tetragonal La₂NiPt₄Sb₃ in P-4m2, no. 115 by r2SCAN meta-GGA -> d ln μ/d ln V of the magnetic moment μ 2.21, bulk modulus of elasticity 123 GPa
trigonal Ba₂Sr in P-3m1, no. 164 by r2SCAN meta-GGA -> d ln μ/d ln V of the magnetic moment μ 0.34, bulk modulus of elasticity 9.2 GPa
tetragonal Hf₃Mn₂Rh in P4/mmm, no. 123 by r2SCAN meta-GGA -> d ln μ/d ln V of the magnetic moment μ 7.01, bulk modulus of elasticity 172 GPa
ThCr2Si2-type LaCo₂P₂ in I4/mmm, no. 139 by r2SCAN meta-GGA -> d ln μ/d ln V of the magnetic moment μ 0.85, bulk modulus of elasticity 120 GPa
Sr2Ca8Zn in C2/m by r2SCAN meta-GGA -> d ln μ/d ln V of the magnetic moment μ -0.34, bulk modulus of elasticity 16.4 GPa
rhombohedral Mn₂(PO₄)₃ in R-3, no. 148 by r²SCAN+U -> d ln μ/d ln V of the magnetic moment μ 0.18, bulk modulus of elasticity 74.5 GPa
Mn6Ge2B in P-62m by r2SCAN meta-GGA -> d ln μ/d ln V of the magnetic moment μ 0.67, bulk modulus of elasticity 123 GPa
TiNi4Pd in F-43m by r2SCAN meta-GGA -> d ln μ/d ln V of the magnetic moment μ 3.55, bulk modulus of elasticity 206 GPa